r2SCAN run on lutetium carbodiimide (space group No. 167) finished: ε_∞ (r2SCAN) = 3.63
r2SCAN run on Ag2BeSnS4 (space group No. 121) finished: ε_∞ (r2SCAN) = 6.65
r2SCAN run on BiInSe (space group No. 62) finished: ε_∞ (r2SCAN) = 12.61